[r2SCAN+rVV10] tungsten(IV) telluride (space group P-6m2, no. 187) (remark: has imaginary modes): most negative phonon frequency = -7 cm-1, maximum phonon wavenumber = 247 cm-1
[r²SCAN] bismuth sulphate (space group R-3c, no. 167) (remark: has imaginary modes): most negative phonon frequency = -46 cm-1, maximum phonon wavenumber = 1247 cm-1, highest zone-center longitudinal optical phonon frequency = 1247 cm-1